Simulation summary

ZnMg2Sb2(10-11) slab (P3m1), top layer Zn, then Sb and, on the other side, top layer Mg, then Sb
functional: DFT (r2SCAN)
mean surface excess energy per unit area: 0.36 J/m²
mean surface stress (f_xx + f_yy)/2 (tension positive): 0.6 N/m